Calculated properties

BiInTe (bismuth indium telluride) (Pnma, No. 62), temperature: 600, bands: hse06, carriers: electrons, doping: 19; strained cells' levels (r²SCAN, without spin-orbit coupling); CBM deformation potential E_def 3.3 eV
ScSb3Te6 (R-3m, No. 166); strained cells' levels (r²SCAN, without spin-orbit coupling); CBM deformation potential E_def 0.4 eV
chalcopyrite CuGaTe2 (I-42d, No. 122); strained cells' levels (r²SCAN, without spin-orbit coupling); CBM deformation potential E_def 7.1 eV
BaAgScTe3 (barium silver scandium telluride) (Cmcm, No. 63), temperature: 600, bands: hse06, carriers: electrons, doping: 19; strained cells' levels (r²SCAN, without spin-orbit coupling); CBM deformation potential E_def 0.8 eV
BaCu2O2 (barium copper oxide) (I4_1/amd, No. 141); strained cells' levels (r²SCAN, without spin-orbit coupling); CBM deformation potential E_def 2.0 eV
Te5S (C2, No. 5), temperature: 300, bands: hse06, carriers: electrons, doping: 19; strained cells' levels (r²SCAN, without spin-orbit coupling); CBM deformation potential E_def 2.5 eV
CaCu2S2 (calcium copper sulfide) (P-3m1, No. 164); strained cells' levels (r²SCAN, without spin-orbit coupling); CBM deformation potential E_def 5.7 eV
ottemannite Sn2S3; strained cells' levels (r²SCAN, without spin-orbit coupling); CBM deformation potential E_def 2.1 eV
Ba4Cu2O7 (barium copper oxide) (C2/m, No. 12), temperature: 900, bands: hse06, carriers: electrons, doping: 19; strained cells' levels (r²SCAN, without spin-orbit coupling); CBM deformation potential E_def 0.9 eV